{"formula": "AlB2-type ThNi₂(0001)/monoclinic ScTaO₄(010) interface", "xc": "r²SCAN+rVV10 with HSE06 band edges", "remark": "this method failed a lab check: a barrier's change between two metals on one substrate", "electron injection barrier [eV]": 1.49, "hole injection barrier [eV]": 4.30}
{"formula": "film of Al on SiGe(110)", "xc": "r²SCAN with HSE06 band edges", "electron injection barrier [eV]": 0.81, "hole injection barrier [eV]": 0.22}
{"formula": "Im-3m Nb(110) on I-42d CuBSe2(110)", "xc": "r²SCAN+rVV10 with HSE06 band edges", "remark": "this method failed a lab check: a barrier's change between two metals on one substrate", "electron injection barrier [eV]": 1.25, "hole injection barrier [eV]": 1.10}
{"formula": "film of V₃Pt on Ge(100)", "xc": "r²SCAN with HSE06 band edges", "remark": "this method failed its lab check", "electron injection barrier [eV]": 0.66, "hole injection barrier [eV]": 0.00}
{"formula": "orthorhombic PdSi(011)/cubic CdS(110) interface", "xc": "r²SCAN+rVV10 with HSE06 band edges", "remark": "this method failed a lab check: a barrier's change between two metals on one substrate", "electron injection barrier [eV]": 0.18, "hole injection barrier [eV]": 1.93}
{"formula": "Hf2Ni on 4H-SiC(000-1)", "xc": "r²SCAN with HSE06 band edges", "remark": "this method failed its lab check", "electron injection barrier [eV]": 1.55, "hole injection barrier [eV]": 1.58}
{"formula": "amorphous Be0.8Ti0.2O1.03N0.11 on GaN", "xc": "r²SCAN with hybrid band edges", "remark": "a learned potential made the glass; this method failed a lab check: barrier for electrons", "conduction band step from GaN to Be₀.₈Ti₀.₂O₁.₀₃N₀.₁₁ [eV]": 1.316}
{"formula": "Cu(111) coating on ZnO(112̄0) (wurtzite type)", "xc": "r²SCAN+rVV10 with HSE06 band edges", "electron injection barrier [eV]": 0.36, "lab value": "Cu on ZnO: Schottky barrier for electrons = 0.45 eV (300 K, n-type, highest reported value)"}
{"formula": "Al in place of Si at the interface of Sc3Si5(11-20) on Si(001)", "case": "1.12×10¹⁴ per cm²", "xc": "HSE06", "remark": "a nearly equal site gives another shift; an idealized interface; the same calculation in r2SCAN failed its lab check", "n-type Schottky barrier Φ_Bn [eV]": 0.34, "p-type Schottky barrier height [eV]": 0.81}
{"formula": "Pt(111) coating on ZrO₂(001) (baddeleyite structure)", "xc": "r²SCAN+rVV10 with HSE06 band edges", "electron injection barrier [eV]": 1.91}
{"formula": "hexagonal Re(0001)/InSe(0001) (P6̄m2) interface", "xc": "r²SCAN+rVV10 with HSE06 band edges", "remark": "this method failed a lab check: a barrier's change between two metals on one substrate", "electron injection barrier [eV]": -0.0675, "hole injection barrier [eV]": 1.17}
{"formula": "film of InP₃ on GaP(110)", "xc": "r²SCAN with HSE06 band edges", "remark": "this method failed its lab check", "electron injection barrier [eV]": 1.21, "hole injection barrier [eV]": 1.02}
{"formula": "Cmcm ZrGe2(010) on Pnnm InS(010)", "xc": "r²SCAN+rVV10 with HSE06 band edges", "remark": "this method failed a lab check: a barrier's change between two metals on one substrate", "electron injection barrier [eV]": 0.95, "hole injection barrier [eV]": 0.94}
{"formula": "face-centered cubic Pt(100)/orthorhombic SrBi₂Ta₂O₉(100) interface", "xc": "r²SCAN+rVV10 with HSE06 band edges", "remark": "this method failed a lab check: a barrier's change between two metals on one substrate", "electron injection barrier [eV]": 1.55, "hole injection barrier [eV]": 2.19, "lab value": "Pt on SrBi2Ta2O9: Schottky barrier for electrons = 0.8 eV (film, Pt/SBT/Pt capacitor, from leakage current, Schottky emission)"}
{"formula": "hexagonal NiSb(101̄0)/t-HfO₂(001) interface", "xc": "r²SCAN+rVV10 with HSE06 band edges", "remark": "this method failed a lab check: a barrier's change between two metals on one substrate", "electron injection barrier [eV]": 2.46, "hole injection barrier [eV]": 3.85}
{"formula": "single-layer MoSi₂N₄ in contact with WSi₂(110)", "xc": "r²SCAN+rVV10 with HSE06 band edges", "remark": "this method failed a lab check: a barrier's change between two contacts, against spectra", "electron injection barrier [eV]": 0.402, "hole injection barrier [eV]": 1.98}
{"formula": "film of LaB₆ on diamond(110)", "xc": "r²SCAN with HSE06 band edges", "remark": "this method failed its lab check", "electron injection barrier [eV]": 4.33, "hole injection barrier [eV]": 0.96}
{"formula": "Rh(001) coating on HfO₂(101) (tetragonal zirconia structure)", "xc": "r²SCAN+rVV10 with HSE06 band edges", "electron injection barrier [eV]": 2.88}
{"formula": "cubic LiZn(100)/orthorhombic Ba₂In₂O₅(100) interface", "xc": "r²SCAN+rVV10 with HSE06 band edges", "remark": "this method failed a lab check: a barrier's change between two metals on one substrate", "electron injection barrier [eV]": 0.23, "hole injection barrier [eV]": 1.95}
{"formula": "film of ZrSi₂ on ZnS(110)", "xc": "r²SCAN with HSE06 band edges", "remark": "this method failed a lab check: a barrier's change between two contacts on one III–V crystal; this method failed a lab check: a barrier's change between two nitrides or other such compounds on Si or Ge", "electron injection barrier [eV]": 1.16, "hole injection barrier [eV]": 2.19}
{"formula": "a-AlGaO₃/GaAs insulator-semiconductor interface", "xc": "r²SCAN with hybrid band edges", "remark": "a learned potential made the glass; this method failed its lab check", "conduction band step from GaAs to AlGaO₃ [eV]": 0.803, "valence band step from AlGaO₃ to GaAs [eV]": 3.793}
{"formula": "hexagonal WC(101̄0)/cubic AgCl(100) interface", "xc": "r²SCAN+rVV10 with HSE06 band edges", "remark": "this method failed a lab check: a barrier's change between two metals on one substrate", "electron injection barrier [eV]": 1.75, "hole injection barrier [eV]": 0.61}
{"formula": "a-BeTiO₃/GaN insulator-semiconductor interface", "xc": "r²SCAN with hybrid band edges", "remark": "a learned potential made the glass; this method failed a lab check: barrier for electrons", "conduction band step from GaN to BeTiO₃ [eV]": 0.91}
{"formula": "orthorhombic Pt₂Ge₃(100)/hexagonal CdS(101̄0) interface", "xc": "r²SCAN+rVV10 with HSE06 band edges", "remark": "this method failed a lab check: a barrier's change between two metals on one substrate", "electron injection barrier [eV]": 0.216, "hole injection barrier [eV]": 1.98}